First-principles data

## pure-silica zeolite A (SiO₂), Ga substitutional on Si
r2SCAN, against HSE06's band edges results
acceptor transition level relative to the valence band maximum: 3.20 eV
min(E_T − E_V, E_C − E_T) for the deepest defect level: 3.20 eV
defect PL peak position: 2.51 eV
classical barrier for nonradiative carrier capture: 0.94 eV

## diamond-cubic Ge (Fd-3m), Pd on Ge's site
r2SCAN, against HSE06's band edges results
acceptor transition level relative to the valence band maximum: 0.50 eV
min(E_T − E_V, E_C − E_T) for the deepest defect level: 0.27 eV

## GeSiO₄ (P3₁21), Al substitutional on Ge
r2SCAN, against HSE06's band edges results
acceptor transition level relative to the valence band maximum: 2.43 eV
min(E_T − E_V, E_C − E_T) for the deepest defect level: 2.43 eV

## X2-Y₂SiO₅ (C2/c), Bi substitutional on Si
r2SCAN, against HSE06's band edges results
acceptor transition level relative to the valence band maximum: 2.82 eV
min(E_T − E_V, E_C − E_T) for the deepest defect level: 2.82 eV
defect PL peak position: 2.48 eV
classical barrier for nonradiative carrier capture: 1.27 eV